According to r²SCAN+rVV10, Ba2 Sc1 Se6 Zr1 (Fm-3m) has an electric field gradient Vzz at Ba of 0.00 ×10²¹ V/m², an electric field gradient Vzz at Sc of 0.00 ×10²¹ V/m², an electric field gradient Vzz at Zr of 0.00 ×10²¹ V/m², an electric field gradient Vzz at Se of -6.45 ×10²¹ V/m² and an EFG asymmetry parameter η at the Se site of 0.00. At the r²SCAN+rVV10 level, Mn1 Se4 Te1 (P2/m) shows an electric field gradient Vzz at Mn of 0.81 ×10²¹ V/m², an EFG asymmetry parameter η at the Mn site of 0.51, a Mn quadrupolar coupling magnitude of 6.46 MHz, a highest Mn NQR frequency of 1.85 MHz, an electric field gradient Vzz at Te of 6.31 ×10²¹ V/m² and an EFG asymmetry parameter η at the Te site of 0.01. According to DFT-r2SCAN, Br2 Cd1 O2 Pb1 Sr1 (Cm) has an electric field gradient Vzz at Cd of -28.5 ×10²¹ V/m² and an EFG asymmetry parameter η at the Cd site of 0.10. At the r²SCAN+U+rVV10 level, Br6 Cr2 Tl1 (P-31m) shows an electric field gradient Vzz at Tl of -7.01 ×10²¹ V/m², an EFG asymmetry parameter η at the Tl site of 0.54, an electric field gradient Vzz at Cr of 5.00 ×10²¹ V/m², an EFG asymmetry parameter η at the Cr site of 0.04, a Cr quadrupolar coupling magnitude of 18.1 MHz and a highest Cr NQR frequency of 9.08 MHz. At the r²SCAN+rVV10 level, BaSn2As2 (R-3m) shows an electric field gradient Vzz at Ba of -2.82 ×10²¹ V/m², an EFG asymmetry parameter η at the Ba site of 0.00, a Ba quadrupolar coupling magnitude of 16.1 MHz, a highest Ba NQR frequency of 8.06 MHz, an electric field gradient Vzz at Sn of -6.97 ×10²¹ V/m² and an EFG asymmetry parameter η at the Sn site of 0.00. According to DFT-r2SCAN, Zn2(SeO3)F2 (Pnma) has an electric field gradient Vzz at Zn of -1.46 ×10²¹ V/m², an EFG asymmetry parameter η at the Zn site of 0.65, a Zn quadrupolar coupling magnitude of 4.29 MHz, a highest Zn NQR frequency of 1.20 MHz, an electric field gradient Vzz at Se of -36.9 ×10²¹ V/m² and an EFG asymmetry parameter η at the Se site of 0.03. According to DFT-r2SCAN, Mg2 Pt1 Rh1 (P4/mmm) has an electric field gradient Vzz at Mg of 0.06 ×10²¹ V/m², an EFG asymmetry parameter η at the Mg site of 0.00, a Mg quadrupolar coupling magnitude of 0.277 MHz, a highest Mg NQR frequency of 0.083 MHz, an electric field gradient Vzz at Rh of 1.40 ×10²¹ V/m² and an EFG asymmetry parameter η at the Rh site of 0.00. At the r²SCAN+rVV10 level, K1 Pd2 Te3 (R-3m) shows an electric field gradient Vzz at K of -0.99 ×10²¹ V/m², an EFG asymmetry parameter η at the K site of 0.00, a K quadrupolar coupling magnitude of 1.45 MHz, a highest K NQR frequency of 0.724 MHz, an electric field gradient Vzz at Te of -11.8 ×10²¹ V/m² and an EFG asymmetry parameter η at the Te site of 0.31. At the DFT-r2SCAN level, Ir3 Pd1 Si4 Y2 (P-4m2) shows an electric field gradient Vzz at Y of 4.68 ×10²¹ V/m², an EFG asymmetry parameter η at the Y site of 0.27, an electric field gradient Vzz at Pd of 3.46 ×10²¹ V/m², an EFG asymmetry parameter η at the Pd site of 0.00, a Pd quadrupolar coupling magnitude of 55.3 MHz and a highest Pd NQR frequency of 16.6 MHz. According to DFT-r2SCAN, Ag5 Sr1 Zn2 (Immm) has an electric field gradient Vzz at Sr of -3.96 ×10²¹ V/m², an EFG asymmetry parameter η at the Sr site of 0.33, a Sr quadrupolar coupling magnitude of 29.2 MHz, a highest Sr NQR frequency of 4.82 MHz, an electric field gradient Vzz at Zn of 2.57 ×10²¹ V/m² and an EFG asymmetry parameter η at the Zn site of 0.70. According to DFT-r2SCAN, In2 La2 Mg15 (R-3m) has an electric field gradient Vzz at La of 0.57 ×10²¹ V/m², an EFG asymmetry parameter η at the La site of 0.00, a La quadrupolar coupling magnitude of 2.83 MHz, a highest La NQR frequency of 0.606 MHz, an electric field gradient Vzz at In of -3.17 ×10²¹ V/m² and an EFG asymmetry parameter η at the In site of 0.00. At the r²SCAN+rVV10 level, Sc3AsTe3 (P63/m) shows an electric field gradient Vzz at Sc of 1.39 ×10²¹ V/m², an EFG asymmetry parameter η at the Sc site of 0.97, a Sc quadrupolar coupling magnitude of 7.37 MHz, a highest Sc NQR frequency of 1.42 MHz, an electric field gradient Vzz at As of 4.49 ×10²¹ V/m² and an EFG asymmetry parameter η at the As site of 0.00. According to DFT-r2SCAN, Au3 Pd4 Ta1 (C2/m) has an electric field gradient Vzz at Ta of 3.02 ×10²¹ V/m², a Ta quadrupolar coupling magnitude of 231 MHz and a highest Ta NQR frequency of 48.9 MHz. At the r²SCAN+rVV10 level, Ca1 In2 Sb1 (P4/mmm) shows an electric field gradient Vzz at Ca of 1.51 ×10²¹ V/m², an EFG asymmetry parameter η at the Ca site of 0.00, a Ca quadrupolar coupling magnitude of 1.49 MHz, a highest Ca NQR frequency of 0.319 MHz, an electric field gradient Vzz at In of -7.88 ×10²¹ V/m² and an EFG asymmetry parameter η at the In site of 0.11. According to DFT-r2SCAN, Ge1 Hf3 O8 (I-42m) has an electric field gradient Vzz at Ge of 5.27 ×10²¹ V/m², an EFG asymmetry parameter η at the Ge site of 0.00, a Ge quadrupolar coupling magnitude of 25.0 MHz and a highest Ge NQR frequency of 4.16 MHz. At the DFT-r2SCAN level, tetragonal lanthanum oxychloride shows an electric field gradient Vzz at La of 5.90 ×10²¹ V/m², an EFG asymmetry parameter η at the La site of 0.00, a La quadrupolar coupling magnitude of 29.4 MHz, a highest La NQR frequency of 6.30 MHz, an electric field gradient Vzz at O of 0.169 ×10²¹ V/m² and an EFG asymmetry parameter η at the O site of 0.00. According to r²SCAN+U, Br1 F6 K3 Mn1 (P4/mbm) has an electric field gradient Vzz at Mn of -1.00 ×10²¹ V/m², an EFG asymmetry parameter η at the Mn site of 0.74, a Mn quadrupolar coupling magnitude of 7.94 MHz, a highest Mn NQR frequency of 2.19 MHz, an electric field gradient Vzz at Br of -0.189 ×10²¹ V/m² and an EFG asymmetry parameter η at the Br site of 0.00. At the r²SCAN+rVV10 level, Ba1 Ga2 S2 Te2 (Cccm) shows an electric field gradient Vzz at Ba of -5.51 ×10²¹ V/m², an EFG asymmetry parameter η at the Ba site of 0.80, a Ba quadrupolar coupling magnitude of 31.5 MHz, a highest Ba NQR frequency of 17.4 MHz, an electric field gradient Vzz at Ga of -2.51 ×10²¹ V/m² and an EFG asymmetry parameter η at the Ga site of 0.73. At the DFT-r2SCAN level, La2PdSi (P21/m) shows an electric field gradient Vzz at Pd of 17.5 ×10²¹ V/m², an EFG asymmetry parameter η at the Pd site of 0.34, a Pd quadrupolar coupling magnitude of 279 MHz, a highest Pd NQR frequency of 81.9 MHz, an electric field gradient Vzz at Si of 1.30 ×10²¹ V/m² and an EFG asymmetry parameter η at the Si site of 0.65. According to r²SCAN+rVV10, O11 Ta2 W2 (R-3m) has an electric field gradient Vzz at Ta of 4.00 ×10²¹ V/m², an EFG asymmetry parameter η at the Ta site of 0.00, a Ta quadrupolar coupling magnitude of 307 MHz, a highest Ta NQR frequency of 65.7 MHz, an electric field gradient Vzz at W of -4.57 ×10²¹ V/m² and an EFG asymmetry parameter η at the W site of 0.00. According to r²SCAN+rVV10, C5H6N2S (C2/c) has an electric field gradient Vzz at S of 19.8 ×10²¹ V/m², an EFG asymmetry parameter η at the S site of 0.66, a S quadrupolar coupling magnitude of 33.3 MHz and a highest S NQR frequency of 17.8 MHz. At the r²SCAN+rVV10 level, Rb2TaBr4Cl2 (C2/m) shows an electric field gradient Vzz at Cl of 6.82 ×10²¹ V/m², an EFG asymmetry parameter η at the Cl site of 0.29, a Cl quadrupolar coupling magnitude of 13.5 MHz and a highest Cl NQR frequency of 6.84 MHz. According to r²SCAN+U, Cu2CoCl4 (I-42m) has an electric field gradient Vzz at Cu of -0.054 ×10²¹ V/m², an EFG asymmetry parameter η at the Cu site of 0.43, a Cu quadrupolar coupling magnitude of 0.286 MHz, a highest Cu NQR frequency of 0.147 MHz, an electric field gradient Vzz at Co of 0.18 ×10²¹ V/m² and an EFG asymmetry parameter η at the Co site of 0.07. At the r²SCAN+rVV10 level, Bi1 Eu1 Rb1 (P4/nmm) shows an electric field gradient Vzz at Rb of -0.104 ×10²¹ V/m², an EFG asymmetry parameter η at the Rb site of 0.00, a Rb quadrupolar coupling magnitude of 0.335 MHz, a highest Rb NQR frequency of 0.168 MHz, an electric field gradient Vzz at Eu of 4.10 ×10²¹ V/m² and an EFG asymmetry parameter η at the Eu site of 0.00. According to DFT-r2SCAN, As1 P1 Zr1 (P4/nmm) has an electric field gradient Vzz at Zr of 0.55 ×10²¹ V/m², an EFG asymmetry parameter η at the Zr site of 0.00, a Zr quadrupolar coupling magnitude of 2.35 MHz, a highest Zr NQR frequency of 0.706 MHz, an electric field gradient Vzz at As of 5.21 ×10²¹ V/m² and an EFG asymmetry parameter η at the As site of 0.00. At the r²SCAN+U level, Br8 K2 Np1 Pu1 (P-1) shows an electric field gradient Vzz at K of 1.29 ×10²¹ V/m², an EFG asymmetry parameter η at the K site of 0.74, a K quadrupolar coupling magnitude of 1.87 MHz and a highest K NQR frequency of 1.02 MHz. According to DFT-r2SCAN, B1 Nb1 V2 (Cmcm) has an electric field gradient Vzz at Nb of 6.47 ×10²¹ V/m², an EFG asymmetry parameter η at the Nb site of 0.15, a Nb quadrupolar coupling magnitude of 50.1 MHz, a highest Nb NQR frequency of 8.33 MHz, an electric field gradient Vzz at V of -2.67 ×10²¹ V/m² and an EFG asymmetry parameter η at the V site of 0.59. At the DFT-r2SCAN level, N1 Sc2 Sn1 Y1 (P4/mmm) shows an electric field gradient Vzz at Y of -14.1 ×10²¹ V/m², an EFG asymmetry parameter η at the Y site of 0.00, an electric field gradient Vzz at Sc of -8.35 ×10²¹ V/m², an EFG asymmetry parameter η at the Sc site of 0.02, a Sc quadrupolar coupling magnitude of 44.4 MHz and a highest Sc NQR frequency of 9.52 MHz. According to r²SCAN+U, K3SrNp2O9 (P3m1) has an electric field gradient Vzz at Sr of -2.33 ×10²¹ V/m², an EFG asymmetry parameter η at the Sr site of 0.00, a Sr quadrupolar coupling magnitude of 17.2 MHz and a highest Sr NQR frequency of 2.87 MHz. At the DFT-r2SCAN level, CmCoH4 (Cmcm) shows an electric field gradient Vzz at Co of 5.62 ×10²¹ V/m², an EFG asymmetry parameter η at the Co site of 0.02, a Co quadrupolar coupling magnitude of 57.1 MHz and a highest Co NQR frequency of 12.2 MHz. At the DFT-r2SCAN level, Au11 Ca1 Ga1 (C2/m) shows an electric field gradient Vzz at Ca of -0.35 ×10²¹ V/m², an EFG asymmetry parameter η at the Ca site of 0.37, a Ca quadrupolar coupling magnitude of 0.347 MHz, a highest Ca NQR frequency of 0.073 MHz, an electric field gradient Vzz at Ga of -9.78 ×10²¹ V/m² and an EFG asymmetry parameter η at the Ga site of 0.23. According to DFT-r2SCAN, In2 Ni3 Te2 (R-3m) has an electric field gradient Vzz at Ni of 2.59 ×10²¹ V/m², an EFG asymmetry parameter η at the Ni site of 0.21, a Ni quadrupolar coupling magnitude of 10.1 MHz, a highest Ni NQR frequency of 5.10 MHz, an electric field gradient Vzz at Te of -12.8 ×10²¹ V/m² and an EFG asymmetry parameter η at the Te site of 0.00.